Simulation summary

| Compound | Space group | Method | Spin polarisation at Fermi level [%] |
|---|---|---|---|
| orthorhombic Ba₃O | Cmme | r²SCAN+rVV10 | 41 |